Q: What does r²SCAN+rVV10 with HSE06 band edges give for a bilayer with In2Se3-oct on top of SnS₂ (remark: this method failed a lab check: barrier for holes)?
A: The valence band lineup (SnS₂ measured from In₂Se₃-oct) is -0.491 eV.

Q: What does r²SCAN+rVV10 with HSE06 band edges give for Mo0.5W0.5S2 on PtSeS (remark: this method failed a lab check: barrier for holes)?
A: The valence band lineup (PtSeS measured from Mo₀.₅W₀.₅S₂) is -0.654 eV.

Task: estimate the r²SCAN+rVV10 with HSE06 band edges result for a bilayer with WSTe on top of WSSe (remark: this method failed a lab check: barrier for holes).
Answer: valence band lineup (WSSe measured from WSTe) -0.576 eV

Task: estimate the r²SCAN+rVV10 with HSE06 band edges result for a bilayer with PtSeS on top of HfSSe (remark: this method failed a lab check: barrier for holes).
Answer: valence band lineup (HfSSe measured from PtSeS) 0.493 eV